{"compound": "tetragonal BaPtIn3", "space_group": "P4/nmm", "method": "r²SCAN", "E_form [eV per atom]": -0.70}
{"compound": "In0.875Al0.125As0.9375Sb0.0625/In0.25Al0.75Sb heterostructure on In0.25Al0.75Sb(110)", "method": "HSE06 + spin-orbit coupling", "remark": "a layer has next to no gap", "ΔE_c (second layer relative to the first layer) [eV]": 1.57, "ΔE_v (first layer relative to the second layer) [eV]": -0.169, "calculated energy gap of the first layer [eV]": 0.0126, "calculated energy gap of the second layer [eV]": 1.41}
{"compound": "SmUO4", "space_group": "R-3m", "method": "HSE06", "remark": "4f levels left out", "calculated lowest direct bandgap [eV]": 2.89}
{"compound": "La3GaO6", "space_group": "Cmc21", "system": "Cr on Ga's site, in the growth that favours it most", "method": "r2SCAN with HSE06 band edges", "formation energy at the VBM for charge state -3 [eV]": 15.46}